crystal & symmetry & system & functional & remark & result \\
\hline
InNbO4 & P2/c & - & HSE12s+SOC & - & lowest Γ-point phonon frequency excluding acoustic modes (imaginary reported as negative) 124.5 cm^-1 \\
Sn₂Ir & Fm-3m, #225 & (110) slab, half a layer of Sn2Ir termination above Sn2Ir & DFT-r2SCAN & - & azimuthally averaged tensile surface stress 1.5 N/m \\
AlSr₃Sb₃ & Cmce, #64 & n-type carriers & HSE06+SOC & - & thermopower S with 1e+18 carriers/cm³ at 900 K -457 uV/K; thermopower S with 1e+19 carriers/cm³ at 900 K -380 uV/K; thermopower S with 1e+20 carriers/cm³ at 900 K -208 uV/K; thermopower S with 1e+21 carriers/cm³ at 900 K -75 uV/K \\
PdMoZrHf & P4mm, #99 & - & DFT-r2SCAN & - & 5d orbital population per Hf atom (occupied states) 2.9; Hf 5d-band center vs. EF (occupied states) -2.18 eV; 4d orbital population per Zr atom (occupied states) 3.0; Zr 4d-band center vs. EF (occupied states) -2.04 eV; 4d orbital population per Mo atom (occupied states) 5.5; Mo 4d-band center vs. EF (occupied states) -1.62 eV \\
NdHO & P4/nmm, #129 & at T = 600 K & DFT-r2SCAN & - & 50% thermal conductivity accumulation frequency 59 cm^-1; 90% thermal conductivity accumulation frequency 136 cm^-1 \\
cubic Sc₂O₃ & - & pair made of an interstitial H atom and a N atom occupying an O lattice site & DFT-HSE06 & - & E_bind (positive = bound) for EF at midgap 1.56 eV; E_bind (positive = bound) for EF at the CBM -0.19 eV; E_bind (positive = bound) for neutral defects 4.77 eV \\
Cs₃B₆H₁₂Se₄Br & P6₃mc, #186 & Be atom occupying a B lattice site, equilibrated with the material's decomposition phases, lattice site 6c (0.44, 0.56, 0.67) & r2SCAN with HSE06 band edges & further charges may be stable & E_f(q = +1, EF = E_VBM) 0.53 eV; E_f(q = -1, EF = E_VBM) 4.83 eV \\
C₃H₄F₃NO & P2₁/c, #14 & - & r2SCAN+rVV10 & - & 2p orbital population per C atom (occupied states) 2.1; band center ε_2p − E_VBM of occupied C states -5.97 eV; 1s orbital population per H atom (occupied states) 0.6; band center ε_1s − E_VBM of occupied H states -5.81 eV; 2p orbital population per O atom (occupied states) 4.7; band center ε_2p − E_VBM of occupied O states -2.50 eV \\
Mg₂Li₂P₃O₉N & P2₁3, #198 & P vacancy & r2SCAN with HSE06 band edges & - & trap level Et − Ev (3-/2-) 4.12 eV; trap depth Ec − Et (3-/2-) 3.34 eV \\
TiSrRbCl₆ & Cc, #9 & - & r2SCAN+U+rVV10 & - & EFG tensor eigenvalue Vzz for Rb 2.37 ×10²¹ V/m²; asymmetry parameter of the electric field gradient at Rb 0.11; Rb quadrupolar coupling constant CQ (absolute value) 7.66 MHz; max. NQR freq. (Rb) 3.84 MHz; EFG tensor eigenvalue Vzz for Sr 2.80 ×10²¹ V/m²; asymmetry parameter of the electric field gradient at Sr 0.39 \\
CrSc₂F₈ & C2/m, #12 & - & r2SCAN+U & - & density of states effective mass for electrons 2.2 m_e; effective density of states in the conduction band at 300 K 8.1e+19 cm^-3; energy difference from the first conduction band to the next with the same spin 0.49 eV; exchange splitting between the conduction band minima of the two spin channels 0.49 eV; effective hole mass 4.2 m_e; m*_DOS,h 5.5 m_e \\
SnIrHf & F-43m, #216 & - & r2SCAN with the coupling to phonons & - & electronic specific heat coefficient γ calculated with r2SCAN 12.87 mJ/(mol K²) \\
C17H16BrNO & P21 & - & r2SCAN+rVV10 & - & formation energy -0.08 eV per atom \\
ZnCr₂C & P6₃/mmc, #194 & - & DFT-r2SCAN & - & partial DOS of Cr 3d states at EF per eV and Cr atom 0.87; partial DOS of Zn 3d states at EF per eV and Zn atom 0.011; partial DOS of C 2p states at EF per eV and C atom 0.12 \\
CrF₃·9H₂O & R3, #146 & - & DFT-HSE06 & - & calculated band gap 6.06 eV \\
Cu₅Si & P-62m, #189 & - & DFT-r2SCAN & - & elastic shear modulus 48 GPa; E-modulus 130 GPa \\
Zr₆CO & P-31c, #163 & (10-11) slab, Zr termination above Zr, Zr and Zr & DFT-r2SCAN & - & work function φ 3.18 eV \\
MnTi₃ & P4/mmm, #123 & - & DFT-r2SCAN & - & volume-specific absorption cross-section σ_abs/V of a small sphere in H₂O (400–700 nm) 9.5 μm²/μm³; volume-specific absorption cross-section σ_abs/V of a small sphere in H₂O (700–1350 nm) 5.5 μm²/μm³ \\
HfMgLa₂O₆ & P2₁/c, #14 & p-type carriers & r2SCAN+SOC & - & thermopower S with 1e+18 carriers/cm³ at 900 K 852 uV/K; thermopower S with 1e+19 carriers/cm³ at 900 K 654 uV/K; thermopower S with 1e+20 carriers/cm³ at 900 K 456 uV/K; thermopower S with 1e+21 carriers/cm³ at 900 K 260 uV/K \\
V₂AcSr₃O₈ & C2, #5 & - & r2SCAN+U shifted to the HSE06 gap & - & calculated offset of the absorption onset above the band gap 0.25 eV; photon energy hν at the 10 per micron onset of direct absorption 1.88 eV; linear absorption coefficient (direct transitions, 589 nm) 17 per μm; maximum theoretical PV efficiency for a 0.5-micrometer-thick absorber (direct absorption only) 20.4 % \\
Sr3LaFe2Ta2O12 & P1 & - & r2SCAN+U & - & second-order elastic constant C11 273 GPa; second-order elastic constant C12 116 GPa; second-order elastic constant C13 126 GPa; second-order elastic constant C22 233 GPa; second-order elastic constant C23 117 GPa; second-order elastic constant C33 241 GPa \\
alpha-quartz SiO₂ & - & pair made of a N atom occupying an O lattice site and a Hf atom occupying a Si lattice site & DFT-HSE06 & Hf_Si–N_O(+3) may not be converged & spin magnetic moment in the +3 charge state 0 μB \\
MnVP₂O₈ & P2₁/m, #11 & - & r2SCAN+U & - & m*h (9° off [101]) 1.3 m_e; hole effective mass along b 3.2 m_e; m*h (29° off [10−1]) 9.8 m_e \\
Mo₂VO₅ & P-1, #2 & - & r2SCAN+U & - & volume 11.6 Å³ per atom \\